DFT results

formula & symmetry & theory & result \\
\hline
Ruddlesden–Popper Cs$_{3}$Pb$_{2}$Br$_{7}$ & - & r2SCAN+rVV10 & bromine 4p band centre (filled states only, valence band top at zero) -2.22 eV \\
Tl$_{3}$Mg$_{2}$MnCl$_{9}$ & P-3m1 & r2SCAN+U+rVV10 & chlorine 3p band centre (filled states only, valence band top at zero) -1.96 eV \\
Hg3GaAsSCl4 & P63mc & r2SCAN+rVV10 & chlorine 3p band centre (filled states only, valence band top at zero) -2.55 eV \\
Sr$_{2}$SnTe$_{3}$ & Immm & r2SCAN+rVV10 & tellurium 5p band centre (filled states only, valence band top at zero) -1.76 eV \\
RbPbInBr$_{6}$ & P-31c & r2SCAN+rVV10 & indium 5s band centre (filled states only, valence band top at zero) -5.67 eV; In 5p PDOS per atom integrated over occupied states 1.5; Br 4p PDOS per atom integrated over occupied states 5.4; bromine 4p band centre (filled states only, valence band top at zero) -1.39 eV \\
HgGeI$_{2}$ & R3m & r2SCAN+rVV10 & iodine 5p band centre (filled states only, valence band top at zero) -2.52 eV \\
CuBe2GaS4 & I-42m & DFT-r2SCAN & sulfur 3p band centre (filled states only, valence band top at zero) -3.95 eV \\